Simulation summary

At the r²SCAN level, hexagonal hafnium zinc indium carbide (Hf4ZnInC2) (P-6m2) shows a shear modulus μ of 79.0 GPa, a Young modulus of 199 GPa, a transverse contraction ratio of 0.26, a density ρ of 11.2 g/cc, a bulk modulus B of 135 GPa and an A^U of 0.57.

At the r²SCAN+rVV10 level, orthorhombic KAl2(PO4)2F·4H2O (Pba2) shows a shear modulus μ of 38 GPa and a Young modulus of 94 GPa.

According to r²SCAN, tetragonal intermetallic Sm4Cd3 (I4/mmm) has a shear modulus μ of 25 GPa and a Young modulus of 63 GPa.

According to r²SCAN, tetragonal intermetallic SrAg4Al4 (I4/m) has a shear modulus μ of 29.5 GPa, a Young modulus of 77.8 GPa, a transverse contraction ratio of 0.32, a density ρ of 5.52 g/cc, a bulk modulus B of 72.0 GPa and an A^U of 5.0.

According to r²SCAN, CaFeO4 (I41/a) has a shear modulus μ of 36 GPa and a Young modulus of 94 GPa.

According to r²SCAN+rVV10, orthorhombic Au1 Cl1 Te2 (Cmcm) has a shear modulus μ of 19.5 GPa, a Young modulus of 51.1 GPa, a transverse contraction ratio of 0.31, a density ρ of 7.59 g/cc, a bulk modulus B of 41.1 GPa and an A^U of 3.2.

According to r²SCAN, Ti5NbIr2 (P-4m2) has a shear modulus μ of 52.4 GPa, a Young modulus of 144 GPa, a transverse contraction ratio of 0.37, a density ρ of 9.38 g/cc, a bulk modulus B of 186 GPa and an A^U of 0.70.

At the r²SCAN level, La2Zn3Ga5 (P-4m2) shows a shear modulus μ of 41.7 GPa, a Young modulus of 106 GPa, a transverse contraction ratio of 0.27, a density ρ of 6.93 g/cc, a bulk modulus B of 76.9 GPa and an A^U of 0.32.